* Nb11Os (Immm): GGA-PBEsol (remark: without LO-TO splitting) maximum zone-center phonon frequency (no LO-TO splitting) 242 cm^-1
* tetragonal bismuth(III) oxychloride: rev-vdW-DF2 (remark: without LO-TO splitting) maximum zone-center phonon frequency (no LO-TO splitting) 463 cm^-1